Crystal & Space group & System & Functional & Formation energy with respect to competing phases (LDA) [meV per atom] \\
\hline
SrRh$_{6}$As$_{4}$ & No. 187 & compare: mixture & LDA against the same mixture relaxed again & -35 \\